With r2SCAN+rVV10, we obtain for Sc10In3Te3 (P-62m) a magnetic moment of 0.00 μB per formula unit.

Calculations on Li2CaF4 (I422) with r2SCAN+rVV10 yield a magnetic moment of 0.00 μB per formula unit.

With r2SCAN+rVV10, we obtain for BaTeS3 (P21/m) a magnetic moment of 0.00 μB per formula unit.

With vdW-DF3-opt2, we obtain for SnGeO3 (R-3) a magnetic moment of 0.00 μB per formula unit.